Computed values

CaMgPtIn in Amm2 by r2SCAN -> nearest-neighbour bond length d(Mg–Pt) 2.74 Å, nearest-neighbour bond length d(Pt–In) 2.80 Å, nearest-neighbour bond length d(Ca–Pt) 2.93 Å
Mn6GeSi in P4/mmm by r2SCAN -> colour parameter L* 80, a* value -3, yellowness (b*) 4, CIE 1976 a,b chroma 4
CaMgS2 in Cmcm by r2SCAN -> conduction-band density-of-states effective mass 1.0 mₑ, NC (300 K) 2.7e+19 cm⁻³, energy offset of the second conduction band from the first 0.28 eV, effective mass of holes 0.76 mₑ, density of states effective mass of holes 0.94 mₑ, NV (300 K) 2.3e+19 cm⁻³
Pb7Br2F12 in P-6 by r2SCAN -> E_hull 0.0 meV per atom, E_coh 3.93 eV/atom, theoretical density 8.21 g/cm3, formation energy per atom including spin-orbit coupling -2.241 eV/atom
MgAl2H8 (magnesium alanate) in P-3m1, mobile electrons by r2SCAN with spin–orbit coupling -> (S²σ/τ)_max at T = 300 K 9.6 ×10¹⁰ W/(m K² s), (S²σ/τ)_max at T = 600 K 25 ×10¹⁰ W/(m K² s), (S²σ/τ)_max at T = 900 K 47 ×10¹⁰ W/(m K² s)
Zn3In2Se6 in R3 by r2SCAN+rVV10 and r2SCAN -> largest longitudinal piezoelectric stress constant 0.20 C m⁻², longitudinal piezoelectric d constant maximised over direction 4.7 pC/N, largest shear piezoelectric strain coefficient 8.7 pC/N, magnitude of the hydrostatic piezoelectric strain constant 0.4 pC/N, largest longitudinal open-circuit electric field per unit uniaxial stress 51.9 mV m/N, largest electromechanical coupling k_t² 0.6 %
amorphous Sn71Zr29 oxide by r2SCAN+rVV10 (remark: a learned potential made the glass) -> clamped-ion relative permittivity 4.32, static dielectric constant ε0 15.8
Ti4Bi2P in I4/mcm by r2SCAN -> bulk modulus B0 91 GPa
CaMnGe2O7 in C2 by r2SCAN+U -> C46 15.2 GPa
HfTiFe2 in Fm-3m by r2SCAN -> bulk modulus B0 192 GPa
Ti4CAs2N in P-3m1 by PBEsol -> lowest optical-branch frequency at the BZ center (negative for an imaginary mode) 125.9 cm-1, basal-plane resistivity due to electron-phonon scattering at 300 K 40.63 micro-ohm cm, c-axis ρe-ph at 300 K 36.74 micro-ohm cm, total EPC strength λ 0.468, electronic MFP λe (T = 300 K) 4.541 nm
ZnRh2O4 (zinc rhodium oxide) in Fd-3m, V_Rh, growth conditions giving the lowest defect formation energy by r2SCAN with HSE06 band edges -> formation energy (charge -3, Fermi level at VBM) 7.30 eV
Cd3Hg2Se3Te2 in Cm by WC -> computed energy gap 0.00 eV
Rh4PtZn2Ga in P4/mmm by r2SCAN -> colour parameter L* 83, a* value -1, yellowness (b*) 3, CIE 1976 a,b chroma 3
Ba2MgGa2P4 in C2/m, Li_Mg, growth conditions giving the lowest defect formation energy by r2SCAN with HSE06 band edges -> formation energy (charge +1, Fermi level at VBM) -0.32 eV, formation energy (charge -1, Fermi level at VBM) 0.85 eV
Ta2Pd18InGa3 in I4/mmm by HSE03 (remark: doubtful: it includes the strain energy of another functional's geometry) -> TaPd9Ga2–TaPd9In2 mixing energy (I4/mmm endmembers as reference) 3.027 meV per atom
RuW in contact with a-HfO2 by r2SCAN with HSE06 band edges (remark: a learned potential made the glass; doubtful) -> p-type barrier height 3.778 eV
VFeRu2 in Fm-3m by r2SCAN -> PDOS(EF) of vanadium 3d orbitals per eV per atom of V 0.35, PDOS(EF) of iron 3d orbitals per eV per atom of Fe 0.25, PDOS(EF) of ruthenium 4d orbitals per eV per atom of Ru 0.20
Ge2ON2 in Imm2 by r2SCAN+rVV10 -> net magnetic moment μ 0.00 μ_B/atom
TiNiIn in P-62m by r2SCAN -> nearest-neighbour bond length d(Ni–In) 2.56 Å, nearest-neighbour bond length d(Ti–Ni) 2.73 Å
Cu2Au6Al in P42/mnm by r2SCAN -> magnitude of the Al quadrupole coupling constant 2.99 MHz, highest-frequency Al NQR line 0.898 MHz
CsSnMoF6 in Imma by r2SCAN+U -> nearest-neighbour bond length d(Mo–F) 2.05 Å, nearest-neighbour bond length d(Sn–F) 2.32 Å, nearest-neighbour bond length d(Cs–F) 3.16 Å
Hf5MnZn4 in P4/mmm by r2SCAN -> temperature coefficient of resistance (TCR) at 300 K 0.36 % per K, resistivity ρ at T = 77 K 5.5 micro-ohm cm, 300 K resistivity of a 8 nm line along the most conductive of the three axes 49 micro-ohm cm, current-weighted average electron MFP ⟨ℓ⟩ at 300 K 9.8 nm, τ_Drude (300 K) 23 fs, κel at 300 K from the Wiedemann–Franz relation 23 W m⁻¹ K⁻¹
LaIrAs2 in R-3m by HSE06 (remark: doubtful) -> near-Fermi-level density of states (DOS, window half-width ≈ 0.2 eV) 0.034 states/eV per atom